Computed values

Q: What does r2SCAN meta-GGA give for Rh5Ir (space group C2/m)?
A: The unit cell volume (Z = 2) is 165.5 Å³.

Q: What does BEEF-vdW give for CaPtAsN (space group No. 129)?
A: The volume of the unit cell is 142.1 Å³ and the number of formula units Z is 2.

Task: estimate the DFT (PBE) result for ZrTaC2 (space group P2/m).
Answer: conventional cell volume (12 atoms) 144.2 Å³

Task: estimate the PET-OMAD-S (machine-learned potential) result for In5AsSb4 (space group No. 160).
Answer: conventional cell volume (hexagonal axes, 30 atoms) 999.3 Å³

Q: What does GFN1-xTB (tight binding) give for Pb4SSe3 (space group No. 123)?
A: The cell volume (8 atoms) is 202.5 Å³ and the volume per atom is 25.31 Å³.

Task: estimate the r2SCAN meta-GGA result for Li2Cu3 (space group No. 2).
Answer: unit cell volume (10 atoms) 131.5 Å³ and volume per atom 13.15 Å³

Q: What does r2SCAN+rVV10 give for KAc2Cl7 (space group No. 166)?
A: The unit cell volume (hexagonal axes) is 944.4 Å³ and the number of formula units Z is 3.

Task: estimate the r2SCAN meta-GGA result for Mg2PbSnTe4 (space group P2/m).
Answer: volume of the conventional unit cell (Z = 1) 240.8 Å³

Q: What does PBE+D3(BJ) give for In4GaBi5 (space group R3m)?
A: The cell volume V (hexagonal axes) is 1131 Å³ and the number of atoms in the cell is 30.

Task: estimate the BLYP result for LaAgZnAl2 (space group No. 119).
Answer: unit cell volume (10 atoms) 222.3 Å³ and volume per atom 22.23 Å³

Task: estimate the vdW-DF-cx result for wurtzite boron nitride.
Answer: cell volume V (4 atoms) 23.83 Å³ and volume per atom 5.958 Å³

Task: estimate the PBEsol+U result for KLaTi2O6 (space group Amm2).
Answer: cell volume V (Z = 2) 239.7 Å³

Task: estimate the r2SCAN meta-GGA result for NaUN2 (space group No. 166).
Answer: volume of the conventional unit cell (hexagonal axes, 12 atoms) 181.1 Å³ and volume per atom 15.09 Å³

Q: What does r2SCAN meta-GGA give for Ga3AlN2Sb2 (space group No. 156)?
A: The volume of the unit cell is 147.6 Å³ and the number of formula units Z is 1.

Q: What does EAM (force field) give for theta-Al2Cu?
A: The unit-cell volume is 176.6 Å³ and the number of atoms in the cell is 12.

Q: What does DFT (PBEsol) give for Cs2RbScF6 (space group No. 225)?
A: The unit-cell volume is 811.2 Å³ and the number of formula units Z is 4.

Q: What does HSE06 hybrid DFT give for Fe2Al3Ga (space group No. 227)?
A: The unit cell volume is 1260 Å³ and the number of formula units Z is 16.

Task: estimate the r2SCAN meta-GGA result for RhPtCuGa (space group No. 216).
Answer: volume of the unit cell 215.0 Å³ and number of atoms in the cell 16

Q: What does rigid-ion Morse (force field) give for BaCaTi2O6 (space group No. 123)?
A: The unit cell volume is 121.1 Å³ and the number of atoms in the cell is 10.

Task: estimate the DFT (PBE) result for TlInAsBr (space group No. 69).
Answer: unit cell volume (32 atoms) 1009 Å³

Q: What does r2SCAN meta-GGA give for Sr2Au4In2Al (space group I4/mmm)?
A: The unit cell volume (Z = 2) is 433.4 Å³ and the volume per atom is 24.08 Å³.

Q: What does r2SCAN meta-GGA give for Ga4Bi3Sb (space group No. 215)?
A: The unit-cell volume is 249.6 Å³ and the number of atoms in the cell is 8.

Task: estimate the r2SCAN meta-GGA result for MgZrPt4Ga2 (space group Amm2).
Answer: cell volume V 263.7 Å³ and number of atoms in the cell 16

Task: estimate the PET-MAD-S 1.6 (machine-learned potential) result for AuInSSe (space group No. 160).
Answer: unit cell volume (hexagonal axes) 254.2 Å³ and number of formula units Z 3